Computed values

| formula | space group | functional | log moment slope with log volume | hydrostatic bulk modulus [GPa] |
|---|---|---|---|---|
| Co5Mn2SiB2 | P4/mbm, tetragonal | DFT (r2SCAN) | 0.64 | 234 |
| Ga4CuCo5 | P4/mmm, tetragonal | DFT (r2SCAN) | 1.40 | 172 |
| GaIrTi6 | Pm-3, cubic | DFT (r2SCAN) | 1.02 | 147 |
| NiAs-type cobalt monosulfide | P63/mmc, hexagonal | DFT (r2SCAN) | 2.77 | 107 |